Sr3CaS4 [Pm-3m] / GLLB-SC / hole mass (harmonic mean over directions) 0.630 m_e
wurtzite boron phosphide, (11-20) biaxial strain, ε = +2.4% / PBE / hole mass (harmonic mean over directions) 0.363 m_e